Formula & Space group & System & Functional & Surface ionization energy [eV] \\
\hline
Ga2AlBAs4 & R3m & (11-20) surface, 5.8 Å film & sX-LDA & 5.13 \\